Ga2AgMg3Y3 [P-62m, #189] / r²SCAN / hull distance 0.0 meV atom⁻¹ / crystal binding energy relative to isolated atoms 3.41 eV/atom / density of states at the Fermi level 0.40 per eV per atom / bare electronic specific heat coefficient γ 8.55 mJ/(mol K²) / crystal density 4.76 g/cm3
SrPt3Zn2 [P6/mmm] / r²SCAN / hull distance 0.0 meV atom⁻¹ / crystal binding energy relative to isolated atoms 4.46 eV/atom / density of states at the Fermi level 0.33 per eV per atom / bare electronic specific heat coefficient γ 4.74 mJ/(mol K²) / crystal density 12.27 g/cm3 / ΔH_f (incl. SOC) -0.799 eV/atom
AuCu2Ti3 [P4mm, #99] / r²SCAN / hull distance 80 meV atom⁻¹ / crystal binding energy relative to isolated atoms 4.40 eV/atom / density of states at the Fermi level 0.73 per eV per atom / bare electronic specific heat coefficient γ 10.32 mJ/(mol K²) / crystal density 8.53 g/cm3 / ΔH_f (incl. SOC) -0.205 eV/atom
B6As [R-3m, #166] / r2SCAN, quasi-harmonic to first order, at constant pressure, with the electrons' part, if any / r2SCAN isobaric heat capacity at 300 K 86.8 J/(mol K)
HfRu2VN4 [P3m1, #156] / PBEsol+DMFT / Sommerfeld constant 11.224 mJ/(mol K²)
Co4NbTi [F-43m, #216] / PBEsol+DMFT / Sommerfeld constant 36.990 mJ/(mol K²)
Pt3RuCa2Si4 [P-4m2, #115] / r²SCAN / hull distance 0.0 meV atom⁻¹ / crystal binding energy relative to isolated atoms 5.62 eV/atom / density of states at the Fermi level 0.39 per eV per atom / bare electronic specific heat coefficient γ 9.2 mJ/(mol K²) / crystal density 8.54 g/cm3 / ΔH_f (incl. SOC) -0.991 eV/atom
AlMn2LaMg [F222, #22] / PBEsol+DMFT / Sommerfeld constant 43.795 mJ/(mol K²)
MnPd14Au [P4/mmm] / r²SCAN / hull distance 4 meV atom⁻¹ / crystal binding energy relative to isolated atoms 4.11 eV/atom / density of states at the Fermi level 1.11 per eV per atom / bare electronic specific heat coefficient γ 42.1 mJ/(mol K²) / crystal density 11.97 g/cm3 / ΔH_f (incl. SOC) -0.111 eV/atom
Sn5Co4Fe [P4/mmm, #123], at the lattice parameters of FeCo4Ga5 / PBEsol+DMFT / Sommerfeld constant 22.31 mJ/(mol K²)
Sn2Ni4La3 [C2/m, #12] / r²SCAN / hull distance 60 meV atom⁻¹ / crystal binding energy relative to isolated atoms 4.60 eV/atom / density of states at the Fermi level 0.58 per eV per atom / bare electronic specific heat coefficient γ 12.33 mJ/(mol K²) / crystal density 7.63 g/cm3 / ΔH_f (incl. SOC) -0.501 eV/atom
Zn4NbTi [F-43m, #216], ε_biax = -4.5% in the (001) plane / PBEsol+DMFT / Sommerfeld constant 16.458 mJ/(mol K²)
Mn2VGe [P4/mmm, #123], +2.4% biaxial (100) strain at constant perpendicular cell length / PBEsol+DMFT / Sommerfeld constant 20.864 mJ/(mol K²)
HfYB4 [P6/mmm, #191] / r²SCAN / hull distance 0.0 meV atom⁻¹ / crystal binding energy relative to isolated atoms 6.74 eV/atom / density of states at the Fermi level 0.21 per eV per atom / bare electronic specific heat coefficient γ 2.94 mJ/(mol K²) / crystal density 7.88 g/cm3 / ΔH_f (incl. SOC) -0.861 eV/atom
IrCrTi2 [P4/mmm, #123] / r²SCAN / hull distance 33 meV atom⁻¹ / crystal binding energy relative to isolated atoms 5.55 eV/atom / density of states at the Fermi level 0.46 per eV per atom / bare electronic specific heat coefficient γ 4.36 mJ/(mol K²) / crystal density 9.80 g/cm3 / ΔH_f (incl. SOC) -0.549 eV/atom
NiCu2Ru5 [R-3m, #166] / PBEsol+DMFT / Sommerfeld constant 41.920 mJ/(mol K²)
Sr3RhO5 [P4/mbm] / PET-OMat, harmonic, at constant volume, on a structure that the potential relaxed and DFT didn't / harmonic heat capacity at 298 K by a learned potential 192.6 J/(mol K)
CeBaN2 [P6_3/mmc, #194] / r²SCAN / vib. entropy (50 K) 12.4 J/(mol K) / vib. entropy (100 K) 40.4 J/(mol K) / vib. entropy (200 K) 88.8 J/(mol K) / vib. entropy (298 K) 123.2 J/(mol K) / vib. entropy (600 K) 189.2 J/(mol K) / vib. entropy (1000 K) 239.2 J/(mol K)
LiTlO2 [I41/amd] / r²SCAN / constant-volume heat capacity (Cv, 50 K) 26.0 J/(mol K) / constant-volume heat capacity (Cv, 100 K) 49.2 J/(mol K) / constant-volume heat capacity (Cv, 200 K) 76.0 J/(mol K) / constant-volume heat capacity (Cv, 298 K) 87.2 J/(mol K) / constant-volume heat capacity (Cv, 600 K) 96.4 J/(mol K) / constant-volume heat capacity (Cv, 1000 K) 98.4 J/(mol K)
hexagonal PuAl3 [P63/mmc] / r²SCAN / hull distance 7 meV atom⁻¹ / crystal binding energy relative to isolated atoms 3.88 eV/atom / density of states at the Fermi level 0.80 per eV per atom / bare electronic specific heat coefficient γ 7.48 mJ/(mol K²) / crystal density 7.01 g/cm3 / ΔH_f (incl. SOC) -0.390 eV/atom [observed: density = 6.894 g/cm³ (hexagonal, form stable below 1188 K, X-ray density), formation enthalpy = -0.384 eV/atom (298 K)]
AlAuTa [P4/nmm, #129] / r²SCAN / hull distance 86 meV atom⁻¹ / crystal binding energy relative to isolated atoms 5.25 eV/atom / density of states at the Fermi level 0.44 per eV per atom / bare electronic specific heat coefficient γ 3.12 mJ/(mol K²) / crystal density 13.13 g/cm3 / ΔH_f (incl. SOC) -0.270 eV/atom
Ga3Co4V [Cmcm, #63], at a pressure of 10 GPa / PBEsol+DMFT / Sommerfeld constant 36.784 mJ/(mol K²)
Bi2SeS2 [R-3m, #166] / r2SCAN+rVV10 / constant-volume heat capacity (Cv, 50 K) 55.0 J/(mol K) / constant-volume heat capacity (Cv, 100 K) 91.5 J/(mol K) / constant-volume heat capacity (Cv, 200 K) 114.0 J/(mol K) / constant-volume heat capacity (Cv, 298 K) 119.5 J/(mol K) / constant-volume heat capacity (Cv, 600 K) 123.5 J/(mol K) / constant-volume heat capacity (Cv, 1000 K) 124.0 J/(mol K)
Zr4N3 [C2/m, #12] / r²SCAN / hull distance 45 meV atom⁻¹ / crystal binding energy relative to isolated atoms 6.97 eV/atom / density of states at the Fermi level 0.35 per eV per atom / bare electronic specific heat coefficient γ 5.88 mJ/(mol K²) / crystal density 6.96 g/cm3